BaSrZn4O6 [C2/m, No. 12] by MACE-MPA-0+D3(BJ) (machine-learned potential) -> unit-cell volume (24 atoms) 314.4 Å³
Ge2Al2O5 [P-3m1, No. 164] by rev-vdW-DF2 -> unit-cell volume 100.2 Å³, number of formula units Z 1
Tb2TcAl [Fm-3m] by r²SCAN+rVV10 -> unit-cell volume (16 atoms) 345.9 Å³
Ru5Rh [P-6m2] by SevenNet-0 (machine-learned potential) -> unit-cell volume 84.09 Å³, number of formula units Z 1
HfTiN2 [Pmmn] by PET-OMAD-S (machine-learned potential) -> unit-cell volume 83.35 Å³, number of formula units Z 2, volume per atom 10.42 Å³
Sc4Bi3Te [Cmmm, No. 65] by r²SCAN+rVV10 -> unit-cell volume (16 atoms) 421.8 Å³
TaTiW2Co8 [P3m1, No. 156] by PET-OMat-S (machine-learned potential) -> unit-cell volume 146.4 Å³, number of atoms in the cell 12, volume per atom 12.20 Å³
SrAl2Ga2 [I4/mmm] by DFT (PBE) -> unit-cell volume 217.0 Å³, number of atoms in the cell 10
V3Cr2W7 [Immm] by r2SCAN meta-GGA -> unit-cell volume 346.5 Å³, number of atoms in the cell 24
ScNbSnC [P-6m2, No. 187] by r2SCAN meta-GGA -> unit-cell volume 132.9 Å³, number of atoms in the cell 8
SnGeSeTe [Pm, No. 6] by rev-vdW-DF2 -> unit-cell volume 222.6 Å³, number of atoms in the cell 8, volume per atom 27.83 Å³
Sc5AlN6 [Pmmm, No. 47] by DFT (PBEsol) -> unit-cell volume 129.2 Å³, number of atoms in the cell 12, volume per atom 10.76 Å³
TiNbTe4 [Cmcm, No. 63] by r²SCAN+D4 -> unit-cell volume 3982 Å³, number of atoms in the cell 144, volume per atom 27.65 Å³
HfNbRuZn [I4/mmm] by DFT-LDA -> unit-cell volume (16 atoms) 254.6 Å³
InAl2GaSe6 [Cm] by PET-OMAD-S+D3(BJ) (machine-learned potential) -> unit-cell volume (20 atoms) 452.8 Å³
ε-CoSi by PET-OMat-S (machine-learned potential) -> unit-cell volume (8 atoms) 86.87 Å³
MnFe2Al [I4/mmm, No. 139] by DFT (PBEsol) -> unit-cell volume 88.59 Å³, number of formula units Z 2
CrZn [P4/nmm, No. 129] by DFT (PBEsol) -> unit-cell volume (4 atoms) 49.98 Å³
YInO2S [P4mm, No. 99] by optB88-vdW -> unit-cell volume 91.00 Å³, number of formula units Z 1
Na4Se5S [Cm, No. 8] by r2SCAN meta-GGA -> unit-cell volume 486.1 Å³, number of formula units Z 2
HfZrVSe6 [P3m1] by PBE+D3(BJ) -> unit-cell volume 201.7 Å³, number of atoms in the cell 9
PbZnS2 [I-42d] by HSE06 hybrid DFT (remark: doubtful: it relaxed to a cell whose proportions differ from the given one's by over 8%) -> unit-cell volume (Z = 4) 393.6 Å³
CsNiMnCl6 [C2] by r²SCAN+U+rVV10 -> unit-cell volume 521.5 Å³, number of atoms in the cell 18, volume per atom 28.97 Å³
MnSi [F-43m, No. 216] by SevenNet-l3i5 (machine-learned potential) -> unit-cell volume 188.7 Å³, number of atoms in the cell 8